the RPA on formation and cohesion (on r²SCAN's orbitals) predicts that aluminum zirconium oxide (Al₂ZrO₅) in Cmcm (remark: from hcp Zr) has a formation energy by the RPA of -3.40 eV per atom.
the RPA on formation and cohesion (on r²SCAN's orbitals) predicts that thortveitite-type scandium digermanate has a formation energy by the RPA of -2.81 eV per atom and a cohesive energy by the RPA of 5.79 eV per atom.